Computed values

Formula & Symmetry & Theory & Remark & LO phonon at Γ [cm⁻¹] & expt. \\
\hline
wurtzite cadmium selenide & P6$_3$mc, hexagonal & r2SCANh & the highest of several in any direction & 206 & zone-centre LO phonon 218 cm⁻¹ (hexagonal, infrared lattice spectra) \\